Simulation summary

* ZnAlAsSe (space group No. 25): r2SCAN+rVV10 unit-cell volume (4 atoms) 90.36 Å³
* ScMo3 (space group No. 129): r2SCAN meta-GGA unit-cell volume (8 atoms) 140.2 Å³
* Sc8Sn3GeN2 (space group No. 38): DFT (PBEsol) unit-cell volume 542.2 Å³, number of formula units Z 2
* Zr3NiO (space group No. 63): r2SCAN meta-GGA unit-cell volume (Z = 4) 320.8 Å³
* Bi5SbTe9 (space group No. 8): r2SCAN+D3(BJ) unit-cell volume 1044 Å³, number of atoms in the cell 30
* Cs2Pb2Cl3Br3 (space group No. 47): DFT (PBEsol) unit-cell volume 380.3 Å³, number of formula units Z 1
* V2Ni (space group Fm-3m): DFT-LDA unit-cell volume (Z = 4) 162.9 Å³
* W4Ir3RhNi16 (space group No. 215): MACE-MPA-0 (machine-learned potential) unit-cell volume 288.4 Å³, number of atoms in the cell 24
* MgZnPbTiO6 (space group No. 146): PET-OMat-S (machine-learned potential) unit-cell volume (hexagonal axes) 349.9 Å³, number of atoms in the cell 30
* C4N4Te (space group No. 19): r2SCAN+rVV10 unit-cell volume (Z = 4) 567.4 Å³, volume per atom 15.76 Å³
* BeCoS2 (space group No. 160): r2SCAN meta-GGA unit-cell volume (hexagonal axes, 12 atoms) 194.0 Å³
* RaSrZrSnO6 (space group F-43m): r2SCAN meta-GGA unit-cell volume 575.2 Å³, number of formula units Z 4, volume per atom 14.38 Å³
* Mg2Zn2SnSiO8 (space group No. 12): rigid-ion Morse (force field) unit-cell volume (28 atoms) 300.7 Å³, volume per atom 10.74 Å³
* Mg3Y2CuAu (space group No. 38): HSE06 hybrid DFT unit-cell volume (14 atoms) 327.1 Å³, volume per atom 23.37 Å³
* NaLaSi4 (space group No. 47): DFT (PBEsol) unit-cell volume 124.7 Å³, number of formula units Z 1
* PtZn8 (space group I4/mmm): PET-OMAD-S (machine-learned potential) unit-cell volume 249.5 Å³, number of atoms in the cell 18
* LiAgAl2S4 (space group No. 7): r2SCANh unit-cell volume (Z = 2) 329.3 Å³
* NaZnPO4 (space group No. 63): r2SCAN meta-GGA unit-cell volume (28 atoms) 324.5 Å³
* Na3LiBrCl3 (space group No. 160): DFT (PBE) unit-cell volume (hexagonal axes) 698.5 Å³, number of formula units Z 3
* RhNi (space group R-3m): MACE-MPA-0 (machine-learned potential) unit-cell volume (hexagonal axes, Z = 3) 77.18 Å³, volume per atom 12.86 Å³
* HfMoP (space group No. 189): DFT-LDA unit-cell volume 135.5 Å³, number of formula units Z 3
* Sn5Sb6 (space group R-3m): DFT (PBEsol) unit-cell volume (hexagonal axes) 943.8 Å³, number of atoms in the cell 33
* SiO2 (space group No. 20): DFT-LDA unit-cell volume 353.8 Å³, number of formula units Z 8, volume per atom 14.74 Å³
* Sr3CdO4 (space group No. 221): HSE06 hybrid DFT unit-cell volume 129.5 Å³, number of atoms in the cell 8, volume per atom 16.19 Å³